First-principles data

At the DFT-r2SCAN level, YOs2 (space group Fd-3m) shows a bulk modulus B of 224 GPa.